crystal & space group & method & result \\
\hline
Ta3Nb3S4 & Amm2 & vdW-DF2 & conventional cell volume (20 atoms) 395.2 Å³ \\
Gd4BiO4Br & P42/mmc & r2SCAN+rVV10 & unit cell volume 785.6 Å³; number of atoms in the cell 40; volume per atom 19.64 Å³ \\
L12 TaRh$_3$ & - & PBE+D3 & cell volume 57.32 Å³; number of atoms in the cell 4 \\
orthorhombic Cd1 Ge1 O4 Pb1 & No. 26 & LDA & conventional cell volume 185.7 Å³; number of formula units Z 2 \\